Calculated properties

Calculations on tetragonal ScMnGe in P4/nmm, no. 129 with DFT-LDA (remark: other calculations of this phase find no net moment) yield a magnetic moment of 2.00 μB per formula unit.

With DFT-LDA, we obtain for tetragonal NbCrPt₆ in P4/mmm, no. 123 a net moment per formula unit of 3.47 μB.

Calculations on L12 La₃In with r2SCAN meta-GGA (remark: the magnetic order is undecided) yield a magnetic moment of 0.95 μB/formula unit.

With r²SCAN+rVV10, we obtain for monoclinic Hg₂Ga₂Br₇ in Cm, no. 8 a magnetic moment per formula unit of 0.42 μB.

With r2SCAN meta-GGA, we obtain for Cs2LaNpO6 in Fm-3m a net magnetic moment of 0.00 μB per formula unit.

Calculations on cubic Mn₃GaC in Pm3̄m, no. 221 with r2SCAN meta-GGA yield a magnetic moment per formula unit of 0.00 μB.

Calculations on trigonal LaScPd₂Ge₂ in P3̄m1, no. 164 with r2SCAN meta-GGA yield a magnetic moment per formula unit of 0.00 μB.

With r2SCAN meta-GGA, we obtain for orthorhombic MnFe₅Al₄ in Pmm2, no. 25 a magnetic moment of 0.00 μB/formula unit.

With r2SCAN meta-GGA, we obtain for orthorhombic ZnAlAsS in Pca2₁, no. 29 a magnetic moment per formula unit of 0.00 μB.

With r2SCAN meta-GGA, we obtain for orthorhombic BaPd in Pnma, no. 62 a net magnetic moment of 0.00 μB per formula unit.

With r²SCAN+U, we obtain for Ba3MnSb2O9 in C2/c a net moment per formula unit of 0.00 μB.

With r2SCAN meta-GGA, we obtain for tetragonal GdCo₄B₄ in P4₂/nmc, no. 137 a total spin moment of 9.60 μB/formula unit.

Calculations on orthorhombic Y₃CrC₃ in Cmcm, no. 63 with GGA-PBEsol yield a magnetic moment of 0.00 μB per formula unit.

With r²SCAN+rVV10, we obtain for BaW4N5 in P4/mmm a magnetic moment per formula unit of 0.00 μB.

With HSE06 hybrid DFT, we obtain for monoclinic Lu₂O₃ in C2/m, no. 12 a magnetic moment of 0.00 μB/formula unit.

Calculations on monoclinic TlMn₂Cl₆ in Pc, no. 7 with r2SCAN meta-GGA yield a net moment per formula unit of 9.0 μB.

With r²SCAN+rVV10, we obtain for eta-Hf₃N₂ in R3̄m, no. 166 a total magnetic moment of 0.00 μB per formula unit.

With r²SCAN+rVV10, we obtain for monoclinic SnP₄O₁₁ in C2/m, no. 12 a net magnetisation per formula unit of 0.00 μ_B.

With r2SCAN meta-GGA, we obtain for tetragonal Mg₂HfZr₂ in I4/mmm, no. 139 a net magnetic moment of 0.00 μB/formula unit.

Calculations on LiAgBeSiS4 in I-4 with PBE0 yield a net moment of 0.00 μB/formula unit.

Calculations on tetragonal TiCo₃ in I4/mmm, no. 139 with TM yield a net moment of 3.26 μB/formula unit.

Calculations on tetragonal CeCoIn₅ in P4/mmm, no. 123 with AM05 yield a total magnetic moment of 0.00 μB/formula unit.

With r²SCAN+U, we obtain for triclinic MnAlO₂(BO₃) in P1̄, no. 2 (remark: the magnetic order is undecided) a magnetic moment of 0.00 μB/formula unit.

Calculations on tetragonal Ti₃Cu₄ in I4/mmm, no. 139 with GGA-PBEsol yield a total magnetic moment of 0.33 μB per formula unit.

Calculations on tetragonal TiAg₂Ga in P4/mmm, no. 123 with HSE06 hybrid DFT (remark: another spin order may be lower) yield a net magnetisation per formula unit of 1.27 μ_B.

Calculations on Pr2Zr2O5S2 in I4/mmm with HISS (remark: another spin order may be lower) yield a net magnetisation per formula unit of 4.00 μ_B.

Calculations on Rb2KTiBr6 in Pmmn with r²SCAN+U+rVV10 yield a net moment of 1.0 μB/formula unit.

With r2SCAN meta-GGA, we obtain for tetragonal Tl₂ZnSiTe₄ in I4̄2m, no. 121 a total spin moment of 0.00 μB per formula unit.

Calculations on rhombohedral NiCo₂HfO₆ in R3, no. 146 with HISS (remark: another spin order may be lower) yield a magnetic moment per formula unit of 2.0 μB.

With r2SCAN meta-GGA, we obtain for K2PbMnV2O8 in P-3m1 (remark: another spin order may be lower) a total spin moment per formula unit of 5.00 μB.

With r2SCAN meta-GGA, we obtain for RbBi2F7 in R-3m a total spin moment of 0.00 μB/formula unit.

With r2SCAN meta-GGA, we obtain for rhombohedral KSi₃O₂N₃ in R3, no. 146 a total magnetic moment of 0.00 μB per formula unit.